Calculated properties

crystal; symmetry; theory; unit-cell volume (hexagonal axes, 12 atoms) [Å³]; volume per atom [Å³]
C; R-3m; LDA; 106.4; 8.865